DFT (PBEsol) gives TiRuPtAl (I-4m2) a volume of 14.2 Å³/atom.
r2SCAN meta-GGA predicts that CaPtGa (001) (Pnma) (Ca-terminated, with Pt beneath) has a tensile surface stress averaged over directions of 1.2 N/m.
r2SCAN meta-GGA gives SrRhPdGa2 (P4/nmm) a states at the Fermi level of 0.50 per eV per atom.
r2SCAN meta-GGA predicts that Pb2Y2O7 (Fd-3m) has a mean Bader charge (Pb) of 2.14 e, a mean Bader charge (Y) of 2.29 e and a mean Bader charge (O) of -1.27 e.